Simulation summary

r2SCAN+rVV10 gives CsKSnTe2Se in P-1 a 5p-projected electron count per Cs site in the occupied bands of 6.0, a normalized first moment of the occupied Cs 5p projected density of states about the VBM of -8.06 eV, a 3p-projected electron count per K site in the occupied bands of 6.0, a normalized first moment of the occupied K 3p projected density of states about the VBM of -13.50 eV, a 5s-projected electron count per Sn site in the occupied bands of 1.3 and a normalized first moment of the occupied Sn 5s projected density of states about the VBM of -7.63 eV.
DFT (r2SCAN) gives Zr2Pd2AlBi in I-42d a 6s-projected electron count per Bi site in the occupied bands of 1.6, a normalized first moment of the occupied Bi 6s projected density of states about the VBM of -11.56 eV, a 6p-projected electron count per Bi site in the occupied bands of 3.6 and a normalized first moment of the occupied Bi 6p projected density of states about the VBM of -3.10 eV.